When Er₂NiSn₆ (Cmmm) is calculated with DFT-r2SCAN, the states at the Fermi level per eV per atom of its element (Er 5d) is 0.44, the states at the Fermi level per eV per atom of its element (Ni 3d) is 0.24, the states at the Fermi level per eV per atom of its element (Sn 5s) is 0.032 and the states at the Fermi level per eV per atom of its element (Sn 5p) is 0.23.

When TiPd6Au2 (Fmmm) is calculated with DFT-r2SCAN, the states at the Fermi level per eV per atom of its element (Ti 3d) is 0.62, the states at the Fermi level per eV per atom of its element (Pd 4d) is 0.35 and the states at the Fermi level per eV per atom of its element (Au 5d) is 0.11.

When LaAg₄ZnAl₂ (R3̄m) is calculated with DFT-r2SCAN, the states at the Fermi level per eV per atom of its element (La 5d) is 1.13, the states at the Fermi level per eV per atom of its element (La 4f) is 0.080, the states at the Fermi level per eV per atom of its element (Ag 4d) is 0.065, the states at the Fermi level per eV per atom of its element (Zn 3d) is 0.007 and the states at the Fermi level per eV per atom of its element (Al 3p) is 0.61.

We ran DFT-r2SCAN on BaPdAuIn (R3m) and found that its states at the Fermi level per eV per atom of its element (Ba 5d) is 0.40, its states at the Fermi level per eV per atom of its element (Pd 4d) is 0.20, its states at the Fermi level per eV per atom of its element (Au 5d) is 0.074, its states at the Fermi level per eV per atom of its element (In 5s) is 0.050 and its states at the Fermi level per eV per atom of its element (In 5p) is 0.83.

We ran DFT-r2SCAN on Sc₂AuGe (P2₁/m) and found that its states at the Fermi level per eV per atom of its element (Sc 3d) is 1.04, its states at the Fermi level per eV per atom of its element (Au 5d) is 0.068, its states at the Fermi level per eV per atom of its element (Ge 4s) is 0.013 and its states at the Fermi level per eV per atom of its element (Ge 4p) is 0.13.

We ran DFT-r2SCAN on La₃ScMg₂ (Cmmm) and found that its states at the Fermi level per eV per atom of its element (La 5d) is 1.48, its states at the Fermi level per eV per atom of its element (La 4f) is 0.14 and its states at the Fermi level per eV per atom of its element (Sc 3d) is 1.47.

We ran r2SCAN+rVV10 on Ca2LaSe3 (Immm) and found that its states at the Fermi level per eV per atom of its element (Ca 3d) is 0.29, its states at the Fermi level per eV per atom of its element (La 5d) is 1.07, its states at the Fermi level per eV per atom of its element (La 4f) is 0.12 and its states at the Fermi level per eV per atom of its element (Se 4p) is 0.045.

We ran DFT-r2SCAN on MnRh5In4 (P4/mmm) and found that its states at the Fermi level per eV per atom of its element (Mn 3d) is 0.13, its states at the Fermi level per eV per atom of its element (Rh 4d) is 0.31, its states at the Fermi level per eV per atom of its element (In 5s) is 0.009 and its states at the Fermi level per eV per atom of its element (In 5p) is 0.14.

When BaRh2Ga (R-3m) is calculated with DFT-r2SCAN, the states at the Fermi level per eV per atom of its element (Ba 5d) is 0.26, the states at the Fermi level per eV per atom of its element (Rh 4d) is 1.09, the states at the Fermi level per eV per atom of its element (Ga 4s) is 0.036 and the states at the Fermi level per eV per atom of its element (Ga 4p) is 0.45.

When Zr₂Co₃Ni (R3̄m) is calculated with DFT-r2SCAN, the states at the Fermi level per eV per atom of its element (Zr 4d) is 0.95, the states at the Fermi level per eV per atom of its element (Co 3d) is 0.69 and the states at the Fermi level per eV per atom of its element (Ni 3d) is 0.48.

We ran DFT-r2SCAN on Sc₃SiSe (P2₁/m) and found that its states at the Fermi level per eV per atom of its element (Sc 3d) is 1.10, its states at the Fermi level per eV per atom of its element (Si 3p) is 0.13 and its states at the Fermi level per eV per atom of its element (Se 4p) is 0.053.

We ran DFT-r2SCAN on Ba2PdZn6Ga (R-3m) and found that its states at the Fermi level per eV per atom of its element (Ba 5d) is 0.83, its states at the Fermi level per eV per atom of its element (Pd 4d) is 0.16, its states at the Fermi level per eV per atom of its element (Zn 3d) is 0.008, its states at the Fermi level per eV per atom of its element (Ga 4s) is 0.022 and its states at the Fermi level per eV per atom of its element (Ga 4p) is 0.50.

We ran DFT-r2SCAN on HfTiNb (C2/m) and found that its states at the Fermi level per eV per atom of its element (Hf 5d) is 0.91, its states at the Fermi level per eV per atom of its element (Ti 3d) is 1.30 and its states at the Fermi level per eV per atom of its element (Nb 4d) is 0.88.

We ran DFT-r2SCAN on Y₃Pd₂Zn₇ (R3̄m) and found that its states at the Fermi level per eV per atom of its element (Y 4d) is 1.14, its states at the Fermi level per eV per atom of its element (Pd 4d) is 0.22 and its states at the Fermi level per eV per atom of its element (Zn 3d) is 0.013.

We ran DFT-r2SCAN on Ti₅O (C2/c) and found that its states at the Fermi level per eV per atom of its element (Ti 3d) is 0.70 and its states at the Fermi level per eV per atom of its element (O 2p) is 0.020.

We ran DFT-r2SCAN on TaCo (Pnma) and found that its states at the Fermi level per eV per atom of its element (Ta 5d) is 0.33 and its states at the Fermi level per eV per atom of its element (Co 3d) is 0.21.

When Y₂Cu₄GaAl₃ (P4̄m2) is calculated with DFT-r2SCAN, the states at the Fermi level per eV per atom of its element (Y 4d) is 0.91, the states at the Fermi level per eV per atom of its element (Cu 3d) is 0.11, the states at the Fermi level per eV per atom of its element (Ga 4s) is 0.023, the states at the Fermi level per eV per atom of its element (Ga 4p) is 0.30 and the states at the Fermi level per eV per atom of its element (Al 3p) is 0.48.

When BaRh5Sb3 (Cmcm) is calculated with DFT-r2SCAN, the states at the Fermi level per eV per atom of its element (Ba 5d) is 0.24, the states at the Fermi level per eV per atom of its element (Rh 4d) is 0.59, the states at the Fermi level per eV per atom of its element (Sb 5s) is 0.024 and the states at the Fermi level per eV per atom of its element (Sb 5p) is 0.29.

When B19 Ti₂NiCu (Pmm2) is calculated with DFT-r2SCAN, the states at the Fermi level per eV per atom of its element (Ti 3d) is 0.71, the states at the Fermi level per eV per atom of its element (Ni 3d) is 0.39 and the states at the Fermi level per eV per atom of its element (Cu 3d) is 0.090.

We ran DFT-r2SCAN on Sc₆Ge₂AsTe₃ (C2/m) and found that its states at the Fermi level per eV per atom of its element (Te 5p) is 0.047.

When ZrTi₂Te (Cmcm) is calculated with DFT-r2SCAN, the states at the Fermi level per eV per atom of its element (Zr 4d) is 0.52, the states at the Fermi level per eV per atom of its element (Ti 3d) is 1.02, the states at the Fermi level per eV per atom of its element (Te 5s) is 0.009 and the states at the Fermi level per eV per atom of its element (Te 5p) is 0.028.

We ran DFT-r2SCAN on Mg₄Rh₂PdAu (R3̄m) and found that its states at the Fermi level per eV per atom of its element (Rh 4d) is 0.19, its states at the Fermi level per eV per atom of its element (Pd 4d) is 0.067 and its states at the Fermi level per eV per atom of its element (Au 5d) is 0.024.

We ran DFT-r2SCAN on Y₃PtGa₃Sn₂ (P6̄2m) and found that its states at the Fermi level per eV per atom of its element (Y 4d) is 0.60, its states at the Fermi level per eV per atom of its element (Pt 5d) is 0.39, its states at the Fermi level per eV per atom of its element (Ga 4s) is 0.096, its states at the Fermi level per eV per atom of its element (Ga 4p) is 0.22, its states at the Fermi level per eV per atom of its element (Sn 5s) is 0.037 and its states at the Fermi level per eV per atom of its element (Sn 5p) is 0.18.

We ran DFT-r2SCAN on Ca₂ZrIr₄Ga₃ (P4̄m2) and found that its states at the Fermi level per eV per atom of its element (Ca 3d) is 0.22, its states at the Fermi level per eV per atom of its element (Zr 4d) is 0.97, its states at the Fermi level per eV per atom of its element (Ir 5d) is 0.48, its states at the Fermi level per eV per atom of its element (Ga 4s) is 0.053 and its states at the Fermi level per eV per atom of its element (Ga 4p) is 0.37.

When Ti3AlC2 (P63/mmc) is calculated with DFT-r2SCAN, the states at the Fermi level per eV per atom of its element (Ti 3d) is 0.46, the states at the Fermi level per eV per atom of its element (Al 3p) is 0.15 and the states at the Fermi level per eV per atom of its element (C 2p) is 0.030.

We ran DFT-r2SCAN on Y₂CuAu₃Si₄ (P4̄m2) and found that its states at the Fermi level per eV per atom of its element (Y 4d) is 0.35, its states at the Fermi level per eV per atom of its element (Cu 3d) is 0.096, its states at the Fermi level per eV per atom of its element (Au 5d) is 0.092 and its states at the Fermi level per eV per atom of its element (Si 3p) is 0.24.

We ran DFT-r2SCAN on Sc₂Ru₅AlSi₂ (P4/mbm) and found that its states at the Fermi level per eV per atom of its element (Sc 3d) is 0.33, its states at the Fermi level per eV per atom of its element (Ru 4d) is 0.87, its states at the Fermi level per eV per atom of its element (Al 3p) is 0.18 and its states at the Fermi level per eV per atom of its element (Si 3p) is 0.11.

When V₃W₁₃ (Amm2) is calculated with DFT-r2SCAN, the states at the Fermi level per eV per atom of its element (V 3d) is 0.49 and the states at the Fermi level per eV per atom of its element (W 5d) is 0.24.

We ran DFT-r2SCAN on Y₆Ni₂Ga (Immm) and found that its states at the Fermi level per eV per atom of its element (Y 4d) is 0.90, its states at the Fermi level per eV per atom of its element (Ni 3d) is 0.42, its states at the Fermi level per eV per atom of its element (Ga 4s) is 0.031 and its states at the Fermi level per eV per atom of its element (Ga 4p) is 0.28.

When Cu₂NiSn (P4/mmm) is calculated with DFT-r2SCAN, the states at the Fermi level per eV per atom of its element (Cu 3d) is 0.11, the states at the Fermi level per eV per atom of its element (Ni 3d) is 0.61, the states at the Fermi level per eV per atom of its element (Sn 5s) is 0.055 and the states at the Fermi level per eV per atom of its element (Sn 5p) is 0.47.

When SrZn₃Ge₂ (C2/m) is calculated with DFT-r2SCAN, the states at the Fermi level per eV per atom of its element (Sr 4d) is 0.14, the states at the Fermi level per eV per atom of its element (Zn 3d) is 0.007, the states at the Fermi level per eV per atom of its element (Ge 4s) is 0.037 and the states at the Fermi level per eV per atom of its element (Ge 4p) is 0.22.

When CaNi₃Sn₂ (P6₃/mmc) is calculated with DFT-r2SCAN, the states at the Fermi level per eV per atom of its element (Ca 3d) is 0.30, the states at the Fermi level per eV per atom of its element (Ni 3d) is 0.57, the states at the Fermi level per eV per atom of its element (Sn 5s) is 0.041 and the states at the Fermi level per eV per atom of its element (Sn 5p) is 0.31.